Crystal; Symmetry; Theory; Result
Na3CoSn3S8; R-3m; DFT (r2SCAN); cell volume V (hexagonal axes, Z = 3) 971.1 Å³
MoCr2Ge6; C222; DFT (LDA); "cell volume V 244.7 Å³; number of atoms in the cell 18; volume per atom 13.59 Å³"
HfTaVN3; P3m1; MS2; "cell volume V 61.38 Å³; number of atoms in the cell 6"
CaCoC2; Amm2; DFT (r2SCAN); "cell volume V 100.5 Å³; number of atoms in the cell 8; volume per atom 12.56 Å³"
ScAu2In; Fm-3m; r²SCAN+rVV10; "cell volume V 301.4 Å³; number of atoms in the cell 16; volume per atom 18.84 Å³"
thortveitite-type Sc2Ge2O7; C2/m; SevenNet-0 (machine-learned potential); "cell volume V (22 atoms) 283.3 Å³; volume per atom 12.88 Å³"
Ta2NiSe4; P-3m1; r²SCAN+rVV10; cell volume V (Z = 1) 132.7 Å³
face-centered cubic Ag; -; DFT (LDA); cell volume V (4 atoms) 64.22 Å³
CoIr5Ni3; P31m; DFT-PBEsol; cell volume V (Z = 1) 113.3 Å³
TaWSSe3; P-3m1; SCAN+rVV10; "cell volume V (12 atoms) 248.5 Å³; volume per atom 20.71 Å³"
SnSi3; P-4m2; r²SCAN+rVV10; "cell volume V 93.04 Å³; number of formula units Z 1"
FeSbSe; P2_1/c; rev-vdW-DF2; "cell volume V 216.7 Å³; number of formula units Z 4"
Ba2N; P4/nmm; DFT (r2SCAN); "cell volume V 271.9 Å³; number of formula units Z 2"
TcB3O8; Pna2_1; r²SCAN+rVV10; cell volume V (48 atoms) 668.6 Å³
CdMg3STe3; R3m; MS0; "cell volume V (hexagonal axes) 747.0 Å³; number of formula units Z 3; volume per atom 31.12 Å³"
PrRh2IrB2; Cccm; r²SCAN+rVV10; "cell volume V 324.5 Å³; number of formula units Z 4"
α-quartz SiO2; -; BKS (force field); "cell volume V 114.5 Å³; number of atoms in the cell 9; volume per atom 12.72 Å³"
Sc2N4S; Fd-3m; DFT (r2SCAN); cell volume V (Z = 8) 586.3 Å³
Cu2Ge; P-62m; DFT (r2SCAN); "cell volume V (Z = 3) 124.7 Å³; volume per atom 13.86 Å³"
Si; P6_3/mmc; DFT (r2SCAN); "cell volume V (4 atoms) 55.06 Å³; volume per atom 13.76 Å³"
Zr3SnO8; Cm; DFT-PBEsol; cell volume V (Z = 2) 349.8 Å³
YNiGe; P4/nmm; MACE-MPA-0 (machine-learned potential); cell volume V (6 atoms) 111.8 Å³
CaTiO3; R-3; DFT-PBEsol; "cell volume V (hexagonal axes) 359.5 Å³; number of atoms in the cell 30"
SnO2; P6_422; rigid-ion Morse (force field); cell volume V (Z = 3) 216.3 Å³
Gd3ScO6; R-3; DFT-PBE; "cell volume V (hexagonal axes) 894.6 Å³; number of atoms in the cell 60; volume per atom 14.91 Å³"
BaAl2TeSe6; P1; DFT-PBE; "cell volume V 316.2 Å³; number of atoms in the cell 10; volume per atom 31.62 Å³"
HgNi2As2O8; Fddd; PBE+U; "cell volume V 1390 Å³; number of formula units Z 8"
CsNi2Se2; Cmmm; DFT (r2SCAN); "cell volume V 469.6 Å³; number of formula units Z 4; volume per atom 23.48 Å³"
In3Ga2AlN6; Cm; rev-vdW-DF2; "cell volume V 328.0 Å³; number of formula units Z 2; volume per atom 13.67 Å³"
Cs10Rb2TiPb5Sn3S4; P-1; r²SCAN+rVV10; cell volume V (50 atoms) 2130 Å³
Hf8Ni3Ge; P422; DFT-PBEsol; cell volume V (12 atoms) 212.1 Å³
AlTi2V2S8; Imm2; DFT (r2SCAN); cell volume V (26 atoms) 488.3 Å³